{"formula": "GaAgP2Se6", "sg": "P-31c, No. 163", "xc": "r²SCAN+D3(BJ)", "unit cell volume (20 atoms) [Å³]": 468.3}
{"formula": "PdIr3GeSi3", "sg": "Pm, No. 6", "xc": "PET-OMat-S (machine-learned potential)", "unit cell volume [Å³]": 120.6, "number of atoms in the cell": 8, "volume per atom [Å³]": 15.07}